At the DFT-r2SCAN level, ordered Ge0.75Si0.25(112) surface (space group I-42d, tetragonal) (remark: may be polar) shows a surface formation energy of 1.29 J m-2.
At the SevenNet-l3i5 (machine-learned potential) level, Mg5Zr4 (space group I4/mmm, tetragonal) shows a formation enthalpy of 0.05 eV atom⁻¹.
At the DFT-PBEsol level, MgTi3Ta2N6 (space group C2/m, monoclinic) shows a D_calc of 8.73 g/cc, a decomposition energy (negative if stable) of 73 meV atom⁻¹ and a total density of states (TDOS) at EF of 0.32 per eV per atom.
According to DFT-r2SCAN, FeNiIrZn (space group I-4m2, tetragonal) has an imaginary dielectric function ε2 (interband only) at 0.5 eV of 14, an imaginary dielectric function ε2 (interband only) at 0.75 eV of 21, an imaginary dielectric function ε2 (interband only) at 1 eV of 25, an imaginary dielectric function ε2 (interband only) at 1.25 eV of 27, an imaginary dielectric function ε2 (interband only) at 1.5 eV of 28 and an imaginary dielectric function ε2 (interband only) at 2 eV of 28.
According to r2SCAN+rVV10, VSi2I6 (space group C2/m, monoclinic) has a formation enthalpy of -0.58 eV atom⁻¹.
At the r2SCAN+rVV10 level, Cu2ZnTe3 (space group Cc, monoclinic) shows a mean Bader effective charge QB of Cu of 0.22 e, a mean Bader effective charge QB of Zn of 0.52 e and a mean Bader effective charge QB of Te of -0.32 e.
At the DFT-r2SCAN level, Mn3GeN (space group I4/mcm, tetragonal) shows a formation enthalpy of -0.39 eV atom⁻¹.
At the Boltzmann equation in r2SCAN+rVV10 level, orthorhombic InS (space group Pnnm, orthorhombic) shows a proportion of κL due to wave-like phonon tunnelling at 300 K (Boltzmann equation, r2SCAN) of 2.00 %, a ratio of maximum to minimum directional lattice thermal conductivity at 300 K from the Boltzmann transport equation with the r2SCAN functional of 2.35, a r2SCAN BTE phonon thermal conductivity κph in the direction of poorest heat conduction at 300 K of 3.38 W/(m K), a mean ratio of phonon line width to phonon frequency at 300 K (DFT-BTE, r2SCAN) of 1.90 % and a lattice thermal conductivity (κxx + κyy + κzz)/3 at 300 K (r2SCAN, BTE) of 5.66 W/(m K).
According to DFT-r2SCAN, BaAg6Se4 (space group P-6m2) has a real relative permittivity (n² − k²) at 633 nm of 11 and an absorptive part ε2 of the complex permittivity for 633 nm light of 3.9.
At the r2SCAN+U+rVV10 level, Rb2InTiI6 (space group P-1) shows a calculated band gap of 1.08 eV.
According to a dielectric-dependent hybrid with spin–orbit coupling, PbSnO3/SrZrO3 on SrZrO3(001) (remark: this method failed a lab check: barrier for electrons) has an Ec(second layer) - Ec(first layer) of 1.92 eV.
According to G0W0 from r2SCAN, before the exciton, Sn2(AsO4)(PO4)(OH)2·2H2O (space group P1, triclinic) has a calculated QP gap Eg (G₀W₀, no e–h interaction) of 6.55 eV.
At the r2SCAN+rVV10 level, Rb2CaCeS4 (space group P2/m, monoclinic) shows an average Bader volume of Rb of 27.8 Å³, an average Bader volume of Ca of 13.6 Å³, an average Bader volume of Ce of 18.8 Å³ and an average Bader volume of S of 34.0 Å³.
According to DFT-r2SCAN, Ti4Mn3Au (space group P4/mmm, tetragonal) has a CIELAB lightness L* of 79, a CIELAB red-green coordinate a* of -2, a CIE b* of 2 and a CIE 1976 a,b chroma of 3.
According to r2SCAN+rVV10, the Td-WTe2–monolayer ZrS3 interface has a work per unit area to rigidly separate the interface of 0.275 J m-2, a vertical separation dz at the interface of 3.371 angstrom, a contact work function of 4.592 eV and an E_vac(with sheet) − E_vac(without sheet) of 0.249 eV.
At the DFT-r2SCAN level, CaCo2Zn (space group R3m, rhombohedral) shows a CIELAB lightness L* of 76, a CIELAB red-green coordinate a* of -2, a CIE b* of 0.00 and a CIE 1976 a,b chroma of 2.